Computed values

TiFe [Pm-3m]
functional: phonons alone in PBEsol, at 300 K
electron MFP at room temperature: 33.4 nm

HfTiN [Cmmm]
functional: phonons alone in PBEsol, at 300 K
electron MFP at room temperature: 5.8 nm

SrPd3Zn2 [P6/mmm]
functional: phonons alone in PBEsol, at 300 K
electron MFP at room temperature: 20.7 nm

orthorhombic NbBe [#63]
functional: phonons alone in PBEsol, at 300 K
electron MFP at room temperature: 2.8 nm

tetragonal CsCu2S2 [#139]
functional: phonons alone in PBEsol, at 300 K
electron MFP at room temperature: 5.8 nm

NbW [Imma]
functional: phonons alone in PBEsol, at 300 K
electron MFP at room temperature: 15.9 nm

tetragonal BaRh2Si2 [#139]
functional: phonons alone in PBEsol, at 300 K
electron MFP at room temperature: 15.2 nm

PbThTe [P4/nmm]
functional: phonons alone in PBEsol, at 300 K
electron MFP at room temperature: 19.8 nm